Task: estimate the r²SCAN result for Rh$_{2}$CuSi (Fm$\bar{3}$m, cubic).
Answer: volume of the conventional unit cell (Z = 4) 199.0 Å³

Task: estimate the r²SCAN result for rock-salt lithium chloride (Fm$\bar{3}$m, cubic).
Answer: conventional cell volume (8 atoms) 133.6 Å³

Task: estimate the r²SCAN result for Y2ThFe4Rh2Ge2Si4 (I4/mmm).
Answer: cell volume V (30 atoms) 498.0 Å³

Task: estimate the PET-OMat-S (machine-learned potential) result for Ti$_{2}$Ru$_{4}$AgAl$_{3}$ (P4mm, tetragonal).
Answer: unit cell volume (Z = 1) 146.1 Å³

Q: What does GAM give for VCoSi$_{2}$ (P4/nmm, tetragonal)?
A: The unit cell volume (Z = 2) is 90.64 Å³.

Q: What does HSE06 give for CaCuO$_{2}$ (Cmmm, orthorhombic)?
A: The cell volume V (Z = 4) is 189.4 Å³.

Q: What does r²SCAN give for Ba$_{2}$Ir$_{3}$PdSb$_{4}$ (P$\bar{4}$m2, tetragonal)?
A: The volume of the conventional unit cell (10 atoms) is 234.4 Å³.

Q: What does MACE-MPA-0 (machine-learned potential) give for Sr$_{3}$PbCu$_{2}$O$_{6}$ (C2, monoclinic)?
A: The volume of the conventional unit cell (24 atoms) is 362.0 Å³.